Simulation summary

We ran r2SCAN on a (10-11)-oriented surface of ilmenite-type CuVO3 (R-3, #148) and found that its surface energy σ is 0.78 J m-2.
When CaIn2O4 (Cmcm) is calculated with r2SCAN, the splitting of the top two valence bands is 0.08 eV.
When Y2MgZn3 (P-3m1) is calculated with r2SCAN, the worst-axis resistivity scaling figure of merit ρ0 × λ is 22.5 ×10⁻¹⁶ Ω m².
We ran r2SCAN+rVV10 on InAlSeS2 (Cmc21, #36) and found that its energy above the convex hull is 29 meV/atom, its E_coh is 4.00 eV per atom and its density is 4.05 g/cc.
We ran r2SCAN on La3ScO6 (R-3) (at 300 K) and found that its frequency at which the normalised accumulated lattice thermal conductivity reaches 50% is 48 cm⁻¹ and its frequency at which the normalised accumulated lattice thermal conductivity reaches 90% is 121 cm⁻¹.
We ran r2SCAN+U shifted to the HSE06 gap on VP4O12 (C2/c, #15) and found that its refractive index in the long-wavelength limit is 1.72, its high-frequency dielectric constant is 2.96, its refractive index at a wavelength of 589 nm is 1.77, its static electronic birefringence is 0.126, its Δn at 589 nm is 0.159 and its V-number is 18.
When ordered Mg0.5Cd0.5Te (I-42d, #122) is calculated with r2SCAN+rVV10, the in-plane (ab) hole effective mass is 0.77 mₑ and the hole mass parallel to the c-axis is 0.78 mₑ.
We ran r2SCAN on enargite-type copper selenophosphate (calculated at 300 K) and found that its a-axis κph within one 100 nm crystallite is 1.5 W m-1 K-1, its lattice thermal conductivity along the b axis within a single 100 nm grain is 1.3 W m-1 K-1 and its intragrain lattice thermal conductivity along c for a grain size of 100 nm is 1.7 W m-1 K-1.